Ir$_{3}$La$_{6}$Te (P2$_{1}$/m) by r2SCAN -> distance to the convex hull 0.0 meV atom⁻¹, E$_{coh}$ per atom 5.69 eV/atom, N(E$_{F}$) 0.64 per eV per atom, unenhanced Sommerfeld coefficient γ 15.2 mJ/(mol K²), mass density 8.28 g cm⁻³, formation energy with SOC -0.946 eV/atom
BiMgCa$_{2}$Sb (Cmc2$_{1}$) by r2SCAN+rVV10 -> vibrational contribution to the entropy at 50 K 31.0 J/(mol K), vibrational contribution to the entropy at 100 K 79.5 J/(mol K), vibrational contribution to the entropy at 200 K 150.5 J/(mol K), vibrational contribution to the entropy at 298 K 197.0 J/(mol K), vibrational contribution to the entropy at 600 K 282.0 J/(mol K), vibrational contribution to the entropy at 1000 K 345.5 J/(mol K)
AgPdY$_{2}$ (P4/mmm) by PBEsol+DMFT -> electronic specific heat coefficient C$_{el}$/T 6.696 mJ/(mol K²)
Ca6AgAl2 (Immm) by r2SCAN -> distance to the convex hull 84 meV atom⁻¹, E$_{coh}$ per atom 2.64 eV/atom, N(E$_{F}$) 0.86 per eV per atom, unenhanced Sommerfeld coefficient γ 18.27 mJ/(mol K²), mass density 2.30 g cm⁻³